MACE-MPA-0 (machine-learned potential) run on AlZn₂Li₂Sb (No. 160) finished: volume of the unit cell (hexagonal axes) = 346.3 Å³, number of atoms in the cell = 18
DFT-PBEsol run on RuRbO₃ (No. 166) finished: cell volume V (hexagonal axes) = 451.1 Å³, number of atoms in the cell = 30
r2SCAN+rVV10 run on VSn₂O₄F (No. 14) finished: unit-cell volume = 424.6 Å³, number of atoms in the cell = 32, volume per atom = 13.27 Å³
HSE06+D3(BJ) run on AsOBr (P4/nmm) finished: conventional cell volume (Z = 2) = 100.8 Å³, volume per atom = 16.79 Å³
SCAN run on ZrAl₂BaO₆ (No. 123) finished: conventional cell volume = 104.2 Å³, number of formula units Z = 1, volume per atom = 10.42 Å³
r2SCAN+D3(BJ) run on C₃H₃BrO₂ (No. 36) finished: volume of the conventional unit cell (36 atoms) = 417.5 Å³
DFT-r2SCAN run on Hg₂Th₃C (No. 59) finished: volume of the conventional unit cell (Z = 2) = 302.6 Å³
r2SCAN+rVV10 run on cubic π-SnS finished: conventional cell volume (64 atoms) = 1605 Å³, volume per atom = 25.08 Å³
CHGNet 0.3.0 (machine-learned potential) run on Hf₂ScNaO₆ (No. 121) finished: volume of the unit cell (Z = 2) = 250.3 Å³
DFT-r2SCAN run on PtSi₂ (No. 225) finished: cell volume (12 atoms) = 191.5 Å³
r2SCAN+rVV10 run on CsSbN2 (Pbca) finished: unit cell volume = 1286 Å³, number of atoms in the cell = 64
DFT-r2SCAN run on Pd₂CsAs₂ (No. 12) finished: unit cell volume = 267.4 Å³, number of atoms in the cell = 10
SevenNet-l3i5 (machine-learned potential) run on Al₄GaIn₃O₁₂ (No. 146) finished: unit-cell volume (hexagonal axes) = 618.1 Å³, number of formula units Z = 3
r2SCAN+rVV10 run on AuCaSb (No. 186) finished: volume of the unit cell = 146.3 Å³, number of atoms in the cell = 6
r2SCAN+rVV10 run on GeAsP (Cmc21) finished: volume of the unit cell (Z = 8) = 572.4 Å³
DFT-r2SCAN run on Au₂Ti (No. 139) finished: unit cell volume (Z = 2) = 101.3 Å³
r2SCAN+rVV10 run on ZnSc2Se4 (Fd-3m) finished: conventional cell volume (Z = 8) = 1315 Å³
r2SCAN+rVV10 run on Ga₃Se₄ (No. 166) finished: volume of the unit cell (hexagonal axes, 21 atoms) = 448.4 Å³
WC run on HfScSb (No. 129) finished: unit cell volume (Z = 2) = 134.3 Å³, volume per atom = 22.38 Å³
r2SCAN+rVV10 run on ZnC₂ (No. 187) finished: unit-cell volume = 98.82 Å³, number of atoms in the cell = 9
SevenNet-0 (machine-learned potential) run on AgZnCl₃ (No. 162) finished: cell volume V = 244.9 Å³, number of formula units Z = 2
BKS (force field) run on moganite (SiO₂) (remark: doubtful) finished: unit-cell volume (36 atoms) = 436.2 Å³
DFT-r2SCAN run on CmSi₃N₅ (No. 19) finished: conventional cell volume = 415.8 Å³, number of atoms in the cell = 36
r2SCAN+rVV10 run on V6GaAs (F4132) finished: unit-cell volume (64 atoms) = 842.9 Å³, volume per atom = 13.17 Å³
DFT-r2SCAN run on TiN (P63/mmc) finished: unit cell volume = 39.47 Å³, number of atoms in the cell = 4
DFT-PBEsol run on TaTiC (No. 160) finished: unit-cell volume (hexagonal axes, 9 atoms) = 119.2 Å³, volume per atom = 13.25 Å³
PET-OMat-S (machine-learned potential) run on TaSbSe₅ (No. 107) finished: volume of the conventional unit cell = 657.8 Å³, number of atoms in the cell = 14
PET-MAD-S 1.6 (machine-learned potential) run on YPTe (P21/m) finished: unit cell volume (6 atoms) = 147.0 Å³
MACE-MPA-0 (machine-learned potential) run on Mo₂V₂TaSi₁₀ (No. 139) finished: cell volume (Z = 2) = 403.3 Å³, volume per atom = 13.44 Å³
r2SCANh run on Ga₅CuO₈ (No. 216) finished: cell volume = 570.1 Å³, number of formula units Z = 4
SevenNet-l3i5 (machine-learned potential) run on ordered Pd₃In₁.₅Ga₀.₅Mg (No. 65) (remark: doubtful: it relaxed to a cell whose proportions differ from the given one's by over 8%) finished: volume of the conventional unit cell (24 atoms) = 406.3 Å³
BEEF-vdW run on ordered Cd₀.₈Hg₀.₂Te (No. 160) finished: cell volume V (hexagonal axes, 30 atoms) = 1125 Å³